{"formula": "ScZr2AgCu2Al3", "sg": "Amm2", "xc": "PBEsol", "cell volume V (18 atoms) [Å³]": 304.9, "volume per atom [Å³]": 16.94}
{"formula": "C₂H₄S₂", "sg": "Pna2₁", "xc": "r²SCAN+D3(BJ)", "cell volume V (Z = 4) [Å³]": 437.5}